DFT results

Co4ZrSc (F-43m, cubic) / r2SCAN / number of electrons in occupied 3d states per Sc atom 1.9 / occupied Sc 3d band centre relative to EF -2.30 eV / number of electrons in occupied 4d states per Zr atom 3.2 / occupied Zr 4d band centre relative to EF -2.59 eV / number of electrons in occupied 3d states per Co atom 7.8 / occupied Co 3d band centre relative to EF -2.41 eV